Computed values

Formula	Space group	Theory	Result
La2MoO6	Fm-3m	PBE	volume of the conventional unit cell (Z = 4) 477.0 Å³
Li2Ca2O3	R-3m	r²SCAN	volume of the conventional unit cell (hexagonal axes) 478.0 Å³; number of atoms in the cell 42; volume per atom 11.38 Å³